Simulation summary

| Crystal | Space group | Functional | Result |
|---|---|---|---|
| AgIn2AsS2 | I-4m2 | r2SCAN+rVV10 | rms displacement along one axis at 0 K (Ag) 0.058 Å; rms displacement along one axis at 0 K (In) 0.043 Å; rms displacement along one axis at 0 K (As) 0.043 Å; rms displacement along one axis at 0 K (S) 0.055 Å |
| L12 ScPd3 | Pm-3m | r²SCAN | rms displacement along one axis at 0 K (Sc) 0.047 Å; rms displacement along one axis at 0 K (Pd) 0.037 Å |
| Sr2SnIrO6 | P2_1/c | r²SCAN | rms displacement along one axis at 0 K (Sr) 0.040 Å; rms displacement along one axis at 0 K (Sn) 0.029 Å; rms displacement along one axis at 0 K (Ir) 0.025 Å; rms displacement along one axis at 0 K (O) 0.059 Å |
| TaMnCoGa | F-43m | r²SCAN | rms displacement along one axis at 0 K (Ta) 0.026 Å; rms displacement along one axis at 0 K (Mn) 0.035 Å; rms displacement along one axis at 0 K (Co) 0.036 Å; rms displacement along one axis at 0 K (Ga) 0.036 Å |
| monoclinic double perovskite Sr2HoNbO6 | - | r²SCAN | rms displacement along one axis at 0 K (Sr) 0.042 Å; rms displacement along one axis at 0 K (Ho) 0.029 Å; rms displacement along one axis at 0 K (Nb) 0.031 Å; rms displacement along one axis at 0 K (O) 0.060 Å |
| Rb3TaS4 | Pnma | r2SCAN+rVV10 | rms displacement along one axis at 0 K (Rb) 0.057 Å; rms displacement along one axis at 0 K (Ta) 0.037 Å; rms displacement along one axis at 0 K (S) 0.063 Å |
| ErTaO4 | C2/c | r²SCAN | rms displacement along one axis at 0 K (Er) 0.029 Å; rms displacement along one axis at 0 K (Ta) 0.027 Å; rms displacement along one axis at 0 K (O) 0.054 Å |
| Cs3BiSe3 | P213 | r2SCAN+rVV10 | rms displacement along one axis at 0 K (Cs) 0.052 Å; rms displacement along one axis at 0 K (Bi) 0.044 Å; rms displacement along one axis at 0 K (Se) 0.054 Å |